Computed values

trigonal CaCd$_2$Sb$_2$ (P$\bar{3}$m1, no. 164) was studied in r2SCAN+rVV10, where its bulk modulus B$_0$ equals 47 GPa. Within r²SCAN, Hf3Zr2As2 (C2/m) is found to have an average Bader charge of Hf of 0.57 e, an average Bader charge of Zr of 1.03 e and an average Bader charge of As of -1.88 e. orthorhombic YHfZn$_4$ (Pmmm, no. 47) was studied in r²SCAN, where its average Bader volume of Y equals 15.6 Å3, its average Bader volume of Hf equals 16.6 Å3 and its average Bader volume of Zn equals 18.9 Å3. monoclinic Rb$_2$LaYTe$_4$ (P2/m, no. 10) was studied in GGA-PBEsol, where its atomic volume equals 37.8 Å³ per atom.